DFT results

Q: What does r2SCAN give for BiInIr$_{2}$Nb$_{2}$ (space group I$\bar{4}$2d)?
A: The energy above hull is 21 meV/atom, the cohesive energy is 5.70 eV/atom, the density is 12.09 g/cm³ and the formation energy with spin-orbit coupling is -0.372 eV/atom.

Task: estimate the r2SCAN result for 2H-YCuO2 (space group P63/mmc).
Answer: energy above hull 20 meV/atom, cohesive energy 6.02 eV/atom and density 5.00 g/cm³

Task: estimate the r²SCAN+rVV10 result for C$_{10}$H$_{16}$O$_{4}$S$_{2}$ (space group P$\bar{1}$).
Answer: energy above hull 146 meV/atom, cohesive energy 4.46 eV/atom and density 1.55 g/cm³

Task: estimate the r²SCAN+rVV10 result for BaAs$_{3}$ (space group P2$_{1}$/c).
Answer: energy above hull 27 meV/atom, cohesive energy 3.62 eV/atom and density 5.28 g/cm³

Q: What does r²SCAN+rVV10 give for C$_{22}$H$_{16}$N$_{2}$O (space group P1)?
A: The energy above hull is 227 meV/atom, the cohesive energy is 5.34 eV/atom and the density is 1.41 g/cm³.

Task: estimate the r²SCAN+U result for MnSrF$_{4}$ (space group I4/mcm).
Answer: energy above hull 47 meV/atom and density 4.17 g/cm³

Task: estimate the r²SCAN+rVV10 result for AuCsI$_{2}$Br$_{2}$ (space group P2$_{1}$/c).
Answer: energy above hull 7 meV/atom, cohesive energy 2.54 eV/atom, density 5.44 g/cm³ and formation energy with spin-orbit coupling -0.789 eV/atom

Task: estimate the r²SCAN+rVV10 result for InLiCs$_{2}$Sb$_{2}$ (space group Ibam).
Answer: energy above hull 0.0 meV/atom, cohesive energy 2.57 eV/atom, density 4.82 g/cm³ and formation energy with spin-orbit coupling -0.669 eV/atom

Q: What does r2SCAN give for AgBiOF2 (space group Cmcm)?
A: The energy above hull is 28 meV/atom, the cohesive energy is 3.61 eV/atom, the density is 7.98 g/cm³ and the formation energy with spin-orbit coupling is -1.552 eV/atom.

Task: estimate the r²SCAN+U+rVV10 result for RbVBr3 (space group P-3c1).
Answer: energy above hull 0.0 meV/atom and density 4.22 g/cm³

Task: estimate the r2SCAN result for MgSr$_{3}$Ba$_{6}$ (space group P2$_{1}$/m).
Answer: energy above hull 18 meV/atom, cohesive energy 1.95 eV/atom and density 3.21 g/cm³

Task: estimate the r²SCAN+U result for CaFeGe2O6 (space group C2/c).
Answer: energy above hull 6 meV/atom and density 4.60 g/cm³

Q: What does r2SCAN give for Tl2CaSnO6 (space group R3)?
A: The energy above hull is 26 meV/atom, the cohesive energy is 4.27 eV/atom, the density is 7.98 g/cm³ and the formation energy with spin-orbit coupling is -1.595 eV/atom.

Q: What does r2SCAN give for Nd$_{2}$LiFrO$_{4}$ (space group Cmcm) (remark: 4f levels left out)?
A: The energy above hull is 0.0 meV/atom, the density is 7.02 g/cm³ and the formation energy with spin-orbit coupling is -2.845 eV/atom.

Task: estimate the r2SCAN result for beta-Gd$_{2}$B$_{4}$O$_{9}$.
Answer: energy above hull 0.0 meV/atom, cohesive energy 6.96 eV/atom and density 5.87 g/cm³

Q: What does r²SCAN+rVV10 give for FeC$_{4}$PH$_{12}$Br$_{4}$ (space group F$\bar{4}$3m)?
A: The energy above hull is 0.0 meV/atom, the cohesive energy is 3.73 eV/atom and the density is 2.36 g/cm³.

Task: estimate the r²SCAN+U result for Fe$_{9}$O$_{10}$ (space group P$\bar{1}$).
Answer: energy above hull 42 meV/atom and density 5.55 g/cm³

Task: estimate the r2SCAN result for K2MoO4 (space group C2/m).
Answer: energy above hull 0.0 meV/atom, cohesive energy 4.95 eV/atom and density 3.12 g/cm³
As measured, K2MoO4 (C2/m) has a density of 3.105 g/cm³ (monoclinic, X-ray powder diffraction).

Task: estimate the r²SCAN+rVV10 result for Sr6Cu3P5 (space group P42mc).
Answer: energy above hull 123 meV/atom, cohesive energy 3.94 eV/atom and density 3.57 g/cm³

Task: estimate the r2SCAN result for LiNaCsH$_{3}$ (space group Cmcm).
Answer: energy above hull 35 meV/atom, cohesive energy 2.03 eV/atom and density 2.73 g/cm³

Task: estimate the r²SCAN+rVV10 result for CaTlSeCl (space group R3m).
Answer: energy above hull 21 meV/atom, cohesive energy 3.92 eV/atom, density 5.09 g/cm³ and formation energy with spin-orbit coupling -1.746 eV/atom

Q: What does r2SCAN give for CuAgRb$_{2}$F$_{8}$ (space group Immm)?
A: The energy above hull is 33 meV/atom, the cohesive energy is 3.30 eV/atom and the density is 4.33 g/cm³.

Q: What does r2SCAN give for BeNa$_{2}$H$_{4}$ (space group Pnma)?
A: The energy above hull is 0.0 meV/atom, the cohesive energy is 2.49 eV/atom and the density is 1.35 g/cm³.

Q: What does r2SCAN give for Tl4Mo5O17 (space group P-1)?
A: The energy above hull is 1 meV/atom, the cohesive energy is 5.14 eV/atom, the density is 6.10 g/cm³ and the formation energy with spin-orbit coupling is -1.854 eV/atom.